First-principles data

PET-OMat-S (machine-learned potential) run on ZrNbP in I4/mmm, tetragonal finished: volume of the conventional unit cell (12 atoms) = 209.2 Å³
r2SCAN run on Sr3CaF8 in I4/mmm, tetragonal finished: volume of the conventional unit cell = 371.3 Å³, number of formula units Z = 2
PBEsol run on PdAu in R-3m, rhombohedral finished: volume of the conventional unit cell (hexagonal axes, Z = 3) = 94.50 Å³, volume per atom = 15.75 Å³
r2SCAN run on EuZn2PN4 in I-42m, tetragonal finished: volume of the conventional unit cell = 185.4 Å³, number of formula units Z = 2
PBEsol run on tetragonal zircon BiVO4 in I41/amd, tetragonal finished: volume of the conventional unit cell = 342.0 Å³, number of formula units Z = 4, volume per atom = 14.25 Å³
LDA run on AuBiIn in F-43m, cubic finished: volume of the conventional unit cell = 302.8 Å³, number of formula units Z = 4
CHGNet 0.3.0 (machine-learned potential) run on FeSbO4 in I41md, tetragonal finished: volume of the conventional unit cell (24 atoms) = 276.6 Å³
r2SCAN+rVV10 run on Ba2VN3 in P-1 finished: volume of the conventional unit cell = 220.4 Å³, number of atoms in the cell = 12, volume per atom = 18.37 Å³
r2SCAN run on Tb2Cr2C3 in C2/m, monoclinic finished: volume of the conventional unit cell (Z = 2) = 189.8 Å³, volume per atom = 13.56 Å³
r2SCAN run on CsHgHF6 in Cm, monoclinic finished: volume of the conventional unit cell = 294.8 Å³, number of atoms in the cell = 18
optB86b-vdW run on HfH2Br2 in P-4m2 finished: volume of the conventional unit cell (5 atoms) = 90.90 Å³
PBEsol run on SnGe3Se3Te in P4/mmm, tetragonal finished: volume of the conventional unit cell = 191.7 Å³, number of atoms in the cell = 8
PBEsol run on Ce2O2Te in P-3m1, trigonal finished: volume of the conventional unit cell (5 atoms) = 101.0 Å³
HISS+SOC run on Au2CuSn in P4/mmm, tetragonal finished: volume of the conventional unit cell = 69.23 Å³, number of formula units Z = 1
r2SCAN run on Cu4PS in P4/mmm, tetragonal finished: volume of the conventional unit cell = 83.34 Å³, number of formula units Z = 1
r2SCAN run on NaCl-type SrSe finished: volume of the conventional unit cell (Z = 4) = 248.0 Å³
optB88-vdW run on TaNi3 in P63/mmc, hexagonal finished: volume of the conventional unit cell (Z = 2) = 98.46 Å³
r2SCAN run on CeCoZn2 in Cmcm, orthorhombic finished: volume of the conventional unit cell (16 atoms) = 265.8 Å³
r2SCAN+rVV10 run on La2FeRhTe6 in P21/m finished: volume of the conventional unit cell (20 atoms) = 543.6 Å³
PBEsol run on ScGa2Al3N6 in C2/m, monoclinic finished: volume of the conventional unit cell = 220.3 Å³, number of atoms in the cell = 24
BLYP run on MgFeO2 in P4/mmm, tetragonal finished: volume of the conventional unit cell = 40.56 Å³, number of formula units Z = 1
r2SCAN run on RbScSnO4 in Pm, monoclinic finished: volume of the conventional unit cell (7 atoms) = 117.2 Å³, volume per atom = 16.75 Å³
HSE06 run on CoPt5Cu4 in P4/mmm finished: volume of the conventional unit cell (Z = 1) = 137.2 Å³
r2SCAN run on Ba3P6N8O6 in P-3, trigonal finished: volume of the conventional unit cell (Z = 1) = 302.0 Å³